Calculated properties

Task: estimate the DFT-r2SCAN result for B7N5P2 [R3m].
Answer: atomic volume 7.4 Å³/atom

Task: estimate the BEEF-vdW result for BaCuSnGe2 [I4mm, No. 107].
Answer: atomic volume 24.3 Å³/atom

Task: estimate the DFT-HSE06 result for C15H13NO5 [P1, No. 1].
Answer: calculated energy band gap 3.22 eV

Q: What does the RPA on formation and cohesion (on r²SCAN's orbitals) give for Sr2OTe [P4/nmm, No. 129]?
A: The atomisation energy per atom within the random phase approximation (RPA) is 4.45 eV atom⁻¹ and the E_f (RPA) is -2.52 eV atom⁻¹.

Q: What does r²SCAN+rVV10 give for Cs2RhOCl5 [Cmcm]?
A: The atomic volume is 27.3 Å³/atom.

Q: What does DFT-r2SCAN give for Rh2HfGe [I4/mmm]?
A: The compression modulus is 210 GPa.

Q: What does r²SCAN+SOC give for Sr2Cu2ZrS5 [C2/m, No. 12] (remark: The undoped crystal's own electrons and holes change the coefficient by 10 μV/K or more up to 10¹⁸ per cm³ at 300 K, up to 10¹⁹ at 600 K and up to 10²⁰ at 900 K, and the second set's often at heavier doping and lower temperature too. Those values, of which some even have their sign reversed, hang on the gap, and on giving electrons and holes the same relaxation time. r2SCAN usually makes a gap too narrow. HSE06 gives these bands a gap of 0.91 eV)?
A: The undoped electrical conductivity over relaxation time along the third principal axis at 300 K is 0.0018 ×10¹⁸ per Ω m s, the undoped electrical conductivity over relaxation time along the third principal axis at 600 K is 0.081 ×10¹⁸ per Ω m s and the undoped electrical conductivity over relaxation time along the third principal axis at 900 K is 0.34 ×10¹⁸ per Ω m s.

Q: What does DFT-r2SCAN give for CaSbAsO6 [P-31c] (at 300 K)?
A: The κL is 12 W/mK, the lattice thermal conductivity without isotope scattering is 12 W/mK, the lattice contribution to the thermal conductivity with 100 nm grains is 7.4 W/mK, the phonon thermal diffusivity is 5.0 mm²/s, the isochoric heat capacity Cv is 2.38 MJ/(m³ K) and the anharmonic linewidth/frequency (heat-capacity-weighted, %) is 0.90.

Task: estimate the DFT-r2SCAN result for SrGaH5 [Pnma].
Answer: magnitude of e²qQ/h at the Ga site 4.02 MHz and highest NQR transition frequency for Ga 2.06 MHz

Task: estimate the r²SCAN shifted to the HSE06 gap result for Cs3LaU2O9 [P-3m1].
Answer: direct absorption onset at α = 1 μm⁻¹ 4.14 eV, calculated offset of the absorption onset above the band gap 0.52 eV, direct absorption onset at α = 10 μm⁻¹ 4.42 eV, direct contribution to the absorption coefficient at 589 nm 0.00 per μm and maximum theoretical PV efficiency for a 0.5-micrometer-thick absorber (direct absorption only) 0.1 %

Q: What does r²SCAN+SOC give for KC4O3SF9 [P-1, No. 2]?
A: The spin splitting ΔEVB is 0.00 meV, the k-linear spin-splitting coefficient of the valence band is 0.00 eV Å, the conduction-electron spin splitting is 0.00 meV and the CB spin-splitting coefficient α is 0.00 eV Å.

Task: estimate the DFT-r2SCAN result for Mn6Sn [C2/m, No. 12].
Answer: maximum on-site magnetic moment 3.86 μB, saturation magnetisation μ_0M_s 0.00 T, magnitude of the spin polarisation of the Fermi-level density of states 0.00 % and energy by which FM order is favored over the best competing order -146 meV per magnetic atom

Q: What does r²SCAN+rVV10 shifted to the HSE06 gap give for CdIn2I2Cl2 [C2/m, No. 12]?
A: The principal index of refraction at λ = 589 nm with vibration direction 56° from c is 2.41, the refractive index for 589 nm light polarised parallel to the b-axis is 2.51 and the index of refraction at 589 nm along a principal axis tilted 21° from a is 2.57.

Task: estimate the DFT-r2SCAN result for Li2Ga2GeS6 [Fdd2].
Answer: ν of the strongest IR band 218 1/cm, infrared intensity IIR of the strongest IR-active phonon 471 km/mol, sum of IR intensities 3992 km/mol and largest ωLO among the polar modes 426 1/cm

Q: What does HSE06+SOC give for holes in Sr2Nb2O7 [Cmcm]?
A: The thermopower S with 1e+18 carriers/cm³ at 900 K is 817 μV/K, the thermopower S with 1e+19 carriers/cm³ at 900 K is 619 μV/K, the thermopower S with 1e+20 carriers/cm³ at 900 K is 421 μV/K and the thermopower S with 1e+21 carriers/cm³ at 900 K is 223 μV/K.

Q: What does r²SCAN with the coupling to phonons give for HfNb5Mo6 [P4/mmm]?
A: The Sommerfeld constant γ from r2SCAN is 37.70 mJ/(mol K²).

Task: estimate the PET-OMat-S (machine-learned potential) result for LiVPtZn [F-43m, No. 216].
Answer: GH 58.05 GPa, E_VRH 154.8 GPa, elastic stiffness coefficient c11 189.4 GPa, elastic stiffness coefficient c12 137.3 GPa, elastic stiffness coefficient c44 98.43 GPa and νH 0.333

Task: estimate the DFT-r2SCAN result for Lu3CuO6 [P-1, No. 2].
Answer: specific heat cv at 298 K 0.288 J/g·K

Task: estimate the DFT (LDA) result for Al10As8BiP [P-4, No. 81] (remark: doubtful: it includes the strain energy of another functional's geometry).
Answer: ΔE_mix vs. I-4 Al5As4Bi and I-4 Al5As4P 8.170 meV atom⁻¹

Q: What does DFT-r2SCAN give for DyCu2Si2 [P-3m1]?
A: The density ρ is 6.50 g/cm3, the energy above the convex hull of competing phases is 365 meV atom⁻¹ and the electronic density of states at the Fermi level N(EF) is 0.50 per eV per atom.

Q: What does DFT-PBEsol give for TaIrRhNi [Pmmm, No. 47] (remark: without LO-TO splitting)?
A: The maximum zone-center phonon frequency (no LO-TO splitting) is 225 1/cm.

Q: What does DFT-r2SCAN give for NaAlGeO4 [I-4, No. 82] (fixed NaGaGeO4 cell)?
A: The lowest zone-center optical phonon frequency (negative if imaginary) is 118.9 1/cm, the average high-frequency dielectric constant is 2.486, the long-wavelength index of refraction (isotropic average) is 1.577 and the linear birefringence (e-ray index minus o-ray index) is 0.009.

Task: estimate the rVV10 result for Hf2Se3Te [P3m1].
Answer: atomic volume 27.1 Å³/atom

Q: What does DFT-r2SCAN give for La3Mg7Ag4 [C2/m, No. 12]?
A: The E_f is -0.21 eV atom⁻¹.